Computed values

With r²SCAN, we obtain for tetragonal TiFeCu2S4 (space group No. 111) a density of 3.66 g/cm³, an energy above competing phases of 54 meV/atom and a cohesive energy of 4.43 eV/atom. With GGA-PBEsol, we obtain for rhombohedral AlBN2 (space group No. 160) (+1% uniaxial strain along [0001], other dimensions held) a mean distance to the nearest neighbour of 1.648 Å, a shortest distance from Al to its first shell of neighbours of 1.810 Å and a longest distance from Al to its first shell of neighbours of 1.897 Å. With GGA-PBE, we obtain for monoclinic AuSm2LiO6 (space group No. 14) (no spin) a density of 8.12 g/cm³. With PET-OMat-S (machine-learned potential), we obtain for tetragonal Cr2BaSb2S (space group No. 123) a bulk modulus of 58 GPa. With r²SCAN, we obtain for rhombohedral AlPdO2 (space group No. 166) a resistivity at 300 K of 4.2 μΩ cm. Calculations on monoclinic Tl2K4O3 (space group No. 12) with r²SCAN yield a density of 4.93 g/cm³ and a cohesive energy of 2.89 eV/atom. With r²SCAN, we obtain for the (100) surface of D022 Ni3V (5.2 Å film) a density of states within about 0.2 eV of the Fermi level of 1.359 states/eV per atom. Calculations on Na2(BF4)(BH4) (space group Amm2) with r²SCAN yield a formation energy of -1.76 eV per atom. With r²SCAN, we obtain for orthorhombic ordered Ge0.5Si0.5 (space group No. 51) a volume of 21.4 Å³ per atom. Calculations on NaPdPCl6 (space group P1) with G0W0@r²SCAN yield a theoretical excess of the least direct gap over the band gap by G0W0, before the exciton of 0.07 eV. Calculations on cubic PbRuCs2H6 (space group No. 225) with r²SCAN yield a volume of 15.6 Å³ per atom. With r²SCAN, we obtain for tetragonal ordered Hf0.25Ti0.75C (space group No. 123) a bulk modulus of 252 GPa. Calculations on hexagonal BeIrNb (space group No. 189) with r²SCAN yield a formation energy of -0.64 eV per atom. With rev-vdW-DF2, we obtain for hexagonal WHfSi (space group No. 189) a net magnetic moment of 0.00 μB per atom. Calculations on B2 PtSc (space group No. 221) with LDA yield a density of states within about 0.2 eV of the Fermi level of 0.600 states/eV per atom and a mean Fermi velocity of 7.552 10⁵ m/s. With GGA-PBEsol, we obtain for tetragonal TaWGe2Si2 (space group No. 99) a resistivity at 300 K of 16.6 μΩ cm.